Computed values

## Ni6CuZn in P-6m2, no. 187
r2SCAN results
second-order elastic constant C11: 309 GPa
second-order elastic constant C12: 167 GPa
second-order elastic constant C13: 113 GPa
second-order elastic constant C33: 370 GPa
second-order elastic constant C44: 63.1 GPa

## Sc3NiSi3 in C2/m, no. 12
r2SCAN results
⟨q_Bader⟩(Sc): 1.51 e
⟨q_Bader⟩(Ni): -0.83 e
⟨q_Bader⟩(Si): -1.23 e

## MgCd2Se2S in Cmc21
r²SCAN+rVV10 results
electron DOS effective mass: 0.18 m_0
NC (300 K): 1.8e+18 per cm³
energy distance from the lowest conduction band to the next: 1.22 eV
effective mass of a hole (m*h): 1.4 m_0
DOS effective mass m*_DOS (holes): 1.7 m_0
effective density of states in the valence band at 300 K: 5.4e+19 per cm³

## HfNBr on In2Se3-tet
r²SCAN+rVV10 results
interlayer binding energy per unit area: 12.5 meV/Å²
vertical distance between the layers: 3.54 Å
interface dipole energy: -0.0599 eV

## alpha-SrCN2 in Pnma, no. 62, vacancy on the nitrogen sublattice, multiplicity 4, Wyckoff letter c, fractional position 0.42, 0.25, 0.32
r²SCAN with HSE06 band edges results
no. of unpaired e⁻ (charge +1): 0.00
no. of unpaired e⁻ (charge 0): 1

## Ba3Hf2O7 in I4/mmm, Dy on Ba's site, site 4e at 0 0 0.19
r²SCAN with HSE06 band edges results
remark: further charges may be stable
zero-phonon line (ZPL) for hole capture at q = 0: 4.84 eV
structural relaxation energy after a defect of charge 0 captures a hole: 1.31 eV
⟨ħω⟩ (h⁺ capture, initial q = 0): 39 meV
classical barrier for nonradiative hole capture in charge state 0: 2.37 eV
PL band maximum ħω_max for radiative capture of a VBM hole in charge state 0: 3.53 eV
emission bandwidth at 300 K for hole capture by a center of charge 0: 0.67 eV

## Pb(001) on VB(111) (CrB structure)
r²SCAN+rVV10 results
W_sep: 1.70 J/m2
adhesion energy Wad (capped at twice the metal's surface energy): 0.93 J/m2
contact angle: 0 deg
interface distance d_int: 2.13 Å

## TlSmP2Se6 in P21, no. 4
r²SCAN+rVV10 results
electron DOS effective mass: 1.4 m_0
NC (300 K): 4e+19 per cm³
energy distance from the lowest conduction band to the next: 0.35 eV
effective mass of a hole (m*h): 1.2 m_0
DOS effective mass m*_DOS (holes): 1.6 m_0
effective density of states in the valence band at 300 K: 4.8e+19 per cm³

## VCoSi in R-3m, (11-20) surface, 7.5 Å film
PBEsol results
largest on-site spin moment: 1.612 μ_B

## Si5O(PO4)6 in R-3, no. 148, chlorine-on-oxygen substitution, Wyckoff site 18f, x = 0.06, y = 0.21, z = 0.96
HSE06 results
remark: further charges may be stable
transition level ε(+/-) measured from the VBM: 4.42 eV
transition level ε(+/-) measured down from the CBM: 3.43 eV

## Sr2Ag6Ga3 in R-3c, no. 167
r2SCAN results
wavelength at the reflectance minimum: 420 nm
reflectance at the dip minimum: 55 %

## TaW2SnS8, selenium-on-sulfur substitution (next to 3 W) in a sheet, sublattice concentration 1/32
HSE06 results
remark: doubtful: the cell isn't fully relaxed
DOS near EF (about ±0.4 eV): 0.198 states/eV per atom